We ran r2SCAN+rVV10 on the Nb–Te antisite pair in 1T''-NbTe₂ (charge: 0) (remark: ends as another defect, in which an exchanged atom lies far from the site that it was given) and found that its defect formation energy E_form of a closely spaced antisite pair is 3.74 eV. When HP2-S₂Si is calculated with r²SCAN, the ω_max is 626 cm-1, the maximum longitudinal phonon frequency at the Gamma point is 626 cm-1, the average phonon frequency is 306 cm-1, the TD derived from the average phonon frequency is 586 K, the maximum phonon gap width Δω_max is 46 cm-1 and the vibrational energy at 0 K is 56.8 meV atom⁻¹. We ran r2SCAN+rVV10 on amorphous Ge–As–Te–Se (15 at.% Ge, 20 at.% As, 20 at.% Te and 45 at.% Se) (remark: a learned potential made the glass; its conductivities tend to be high) and found that its Cahill-Pohl minimum thermal conductivity at room temperature is 0.25 W/mK, its Cahill–Pohl κ_min in the high-temperature limit is 0.25 W/mK, its speed of sound (longitudinal) is 2.13 km/s and its vT is 1.15 km/s. We ran GGA-PBEsol on Au₂Ir₃KOsSc₄Zr in P4mm, tetragonal and found that its volume per atom is 18.3 Å^3/atom.